MACE-MPA-0 (machine-learned potential) run on CrRe2O9 (P4/mmm) finished: cell volume V (Z = 1) = 163.6 Å³
r2SCAN+rVV10 run on ErTl₇ (P4/mmm, #123) finished: cell volume = 218.4 Å³, number of atoms in the cell = 8
r2SCAN meta-GGA run on Sr₃Ni₂Cu₄P₆ (Immm, #71) finished: cell volume = 502.5 Å³, number of atoms in the cell = 30, volume per atom = 16.75 Å³
r2SCAN+D4 run on ScGeTe₄ (Cmc2₁, #36) finished: cell volume V (Z = 4) = 722.2 Å³
r2SCAN meta-GGA run on AgTi₃Se₆ (R-3, #148) finished: unit cell volume (hexagonal axes, 30 atoms) = 669.6 Å³, volume per atom = 22.32 Å³
r2SCAN+rVV10 run on Bi₂Sb₂STe₅ (R3m, #160) finished: unit cell volume (hexagonal axes) = 966.1 Å³, number of formula units Z = 3, volume per atom = 32.20 Å³
PET-OMat-S+D3(BJ) (machine-learned potential) run on wurtzite zinc monoxide (P6₃mc, #186) finished: unit cell volume (4 atoms) = 48.53 Å³, volume per atom = 12.13 Å³
r2SCAN meta-GGA run on CaRhGa₃ (I4mm, #107) finished: unit cell volume = 190.4 Å³, number of formula units Z = 2
DFT (PBEsol) run on InZr₃Bi₅ (P6/mmm, #191) finished: unit cell volume (9 atoms) = 272.7 Å³, volume per atom = 30.30 Å³
PET-OMat-S (machine-learned potential) run on Al₂AsPSe₆Te₂ (P1, #1) finished: unit cell volume = 359.9 Å³, number of atoms in the cell = 12
TM run on ZnPbTe2 (P-4m2) finished: unit cell volume = 144.0 Å³, number of formula units Z = 1
r2SCAN+rVV10 run on MgTi₂Rh₃ (P4/mmm, #123) finished: cell volume V (6 atoms) = 88.01 Å³
r2SCAN meta-GGA run on WMo₂ (P-3m1, #164) finished: cell volume V = 47.39 Å³, number of atoms in the cell = 3
MACE-MPA-0 (machine-learned potential) run on Ag₂InSeS₂ (Cc, #9) finished: cell volume = 620.0 Å³, number of formula units Z = 4, volume per atom = 25.83 Å³
r2SCAN meta-GGA run on LuInSc2Tl4Se8 (C2/m) finished: unit cell volume = 865.4 Å³, number of atoms in the cell = 32
r2SCAN meta-GGA run on Sr₂MgZn (P4mm, #99) finished: volume of the unit cell = 135.0 Å³, number of formula units Z = 1
DFT (PBE) run on ordered HgSe₀.₄Te₀.₆ (C2, #5) finished: volume of the conventional unit cell = 687.7 Å³, number of atoms in the cell = 20, volume per atom = 34.39 Å³
HSE06 hybrid DFT run on Nb₂MoSiGe₅ (C2, #5) finished: unit cell volume (Z = 2) = 275.8 Å³
r2SCAN meta-GGA run on CuMg₃O₄ (Cmmm, #65) finished: cell volume = 150.9 Å³, number of atoms in the cell = 16, volume per atom = 9.430 Å³
r2SCAN0 run on Hf₇TiSn₈F₄₈ (Fm-3m, #225) finished: cell volume V = 5366 Å³, number of formula units Z = 4
r2SCAN+SOC run on Zr₃Nb₂TiN₆ (P3m1, #156) finished: cell volume = 133.8 Å³, number of atoms in the cell = 12, volume per atom = 11.15 Å³
r2SCAN meta-GGA run on GaAl₇P₈ (P3m1, #156) finished: cell volume = 328.5 Å³, number of formula units Z = 1, volume per atom = 20.53 Å³
r2SCAN meta-GGA run on Ni₃Si₂ (R-3m, #166) finished: unit cell volume (hexagonal axes) = 359.4 Å³, number of atoms in the cell = 30
PET-OMAD-S (machine-learned potential) run on TlCl (thallium monochloride) (Fm-3m, #225) finished: cell volume = 253.7 Å³, number of formula units Z = 4